Calculated properties

PBEsol+DMFT predicts that intermetallic Sc₂Ti₂MoAl₃ (space group I4̄m2) has a largest lasting moment of a d shell in the paramagnet of 0.190 μB, a largest instantaneous moment of a d shell of 1.681 μB and a mass enhancement of the quasiparticles of 1.136.
PBEsol+DMFT gives BaCaNi₂Si₂ (barium calcium nickel silicide) (space group P4mm) a largest lasting moment of a d shell in the paramagnet of 0.061 μB, a largest instantaneous moment of a d shell of 0.969 μB and a mass enhancement of the quasiparticles of 1.110.
PBEsol+DMFT predicts that intermetallic Zr₄Pt₂NiPd (space group Pm) has a largest lasting moment of a d shell in the paramagnet of 0.059 μB, a largest instantaneous moment of a d shell of 1.044 μB and a mass enhancement of the quasiparticles of 1.028.
PBEsol+DMFT gives Ti₂AuC (titanium gold carbide) (space group P6₃/mmc) a largest lasting moment of a d shell in the paramagnet of 0.100 μB, a largest instantaneous moment of a d shell of 1.551 μB and a mass enhancement of the quasiparticles of 1.110.
PBEsol+DMFT predicts that a Cd-for-Ti substitution (Cd_Ti) in intermetallic Ti₂Ag (space group I4/mmm) (with 25% cadmium) has a largest lasting moment of a d shell in the paramagnet of 0.388 μB and a largest instantaneous moment of a d shell of 1.763 μB.
PBEsol+DMFT predicts that NiSe₂ (nickel selenide) (space group P3̄m1) has a largest lasting moment of a d shell in the paramagnet of 0.073 μB, a largest instantaneous moment of a d shell of 1.083 μB and a mass enhancement of the quasiparticles of 1.147.
PBEsol+DMFT predicts that intermetallic TiV₂Ga₃ (space group Cmmm) (-1.2% uniaxial strain parallel to [010]) has a largest lasting moment of a d shell in the paramagnet of 0.252 μB, a largest instantaneous moment of a d shell of 1.859 μB and a mass enhancement of the quasiparticles of 1.303.
PBEsol+DMFT gives the (110) surface of WCrFeAl (space group F-43m) (4.1 Å film) a largest lasting moment of a d shell in the paramagnet of 2.217 μB and a largest instantaneous moment of a d shell of 2.844 μB.
PBEsol+DMFT gives intermetallic ZrNbGa (space group I4/mmm) a largest lasting moment of a d shell in the paramagnet of 0.085 μB, a largest instantaneous moment of a d shell of 1.736 μB and a mass enhancement of the quasiparticles of 1.054.
PBEsol+DMFT gives FeCo₃Si₂ (iron cobalt silicide) (space group C2/m) (at 5 GPa) a largest lasting moment of a d shell in the paramagnet of 2.112 μB and a largest instantaneous moment of a d shell of 2.430 μB.
PBEsol+DMFT gives A15 AlMo₃ (space group Pm3̄n) a largest lasting moment of a d shell in the paramagnet of 0.073 μB, a largest instantaneous moment of a d shell of 1.757 μB and a mass enhancement of the quasiparticles of 1.105.
PBEsol+DMFT predicts that intermetallic Fe₂Co₂Sn (space group R3̄m) has a largest lasting moment of a d shell in the paramagnet of 2.253 μB and a largest instantaneous moment of a d shell of 2.555 μB.
PBEsol+DMFT predicts that the (100) surface plane of CMn₂Sc₂Si₂ (space group I4/mmm) (9.4 Å slab) has a largest lasting moment of a d shell in the paramagnet of 2.400 μB and a largest instantaneous moment of a d shell of 2.847 μB.
PBEsol+DMFT predicts that a (100) film of HfTi2O (about 9 Å thick (on the ordered crystal's own axes), with Ge for the outermost Ti) has a largest lasting moment of a d shell in the paramagnet of 0.141 μB, a largest instantaneous moment of a d shell of 1.586 μB and a mass enhancement of the quasiparticles of 1.090.
PBEsol+DMFT predicts that the (001) surface of YRu4Sn6 (space group I-42m) (4.9 Å film) has a largest lasting moment of a d shell in the paramagnet of 0.281 μB, a largest instantaneous moment of a d shell of 1.528 μB and a mass enhancement of the quasiparticles of 1.218.
PBEsol+DMFT predicts that a Zr-for-Ta substitution (Zr_Ta) in intermetallic ScTaFe₄ (space group F4̄3m) (substitution level 1/4) has a largest lasting moment of a d shell in the paramagnet of 0.939 μB and a largest instantaneous moment of a d shell of 2.029 μB.
PBEsol+DMFT gives the (100) surface plane of intermetallic ScMnPt₂ (space group I4/mmm) (6.1 Å slab) a largest lasting moment of a d shell in the paramagnet of 4.118 μB and a largest instantaneous moment of a d shell of 4.181 μB.
PBEsol+DMFT gives Ca₂VO₃ (calcium vanadium oxide) (space group P3̄m1) (remark: not the ground state) a largest lasting moment of a d shell in the paramagnet of 2.918 μB and a largest instantaneous moment of a d shell of 2.993 μB.
PBEsol+DMFT gives WV₃P₄ (tungsten vanadium phosphide) (space group Pm) a largest lasting moment of a d shell in the paramagnet of 0.219 μB, a largest instantaneous moment of a d shell of 1.869 μB and a mass enhancement of the quasiparticles of 1.253.
PBEsol+DMFT gives Ba2LaRuS2O4 (space group I4/mmm) (remark: not the ground state) a largest lasting moment of a d shell in the paramagnet of 2.350 μB and a largest instantaneous moment of a d shell of 2.680 μB.
PBEsol+DMFT predicts that Heusler AlHfPd₂ (space group Fm3̄m) has a largest lasting moment of a d shell in the paramagnet of 0.000 μB, a largest instantaneous moment of a d shell of 0.782 μB and a mass enhancement of the quasiparticles of 1.015.
PBEsol+DMFT gives the (110) surface plane of intermetallic ScHfIrCo (space group F4̄3m) (9.0 Å slab) a largest lasting moment of a d shell in the paramagnet of 0.403 μB, a largest instantaneous moment of a d shell of 1.503 μB and a mass enhancement of the quasiparticles of 1.424.
PBEsol+DMFT gives Y₂MoO₂ (yttrium molybdenum oxide) (space group I4/mmm) a largest lasting moment of a d shell in the paramagnet of 4.047 μB and a largest instantaneous moment of a d shell of 4.163 μB.
PBEsol+DMFT gives Fe (space group Fm3̄m) (+0.5% uniaxial strain parallel to [111]) a largest lasting moment of a d shell in the paramagnet of 0.606 μB, a largest instantaneous moment of a d shell of 1.917 μB and a mass enhancement of the quasiparticles of 1.886.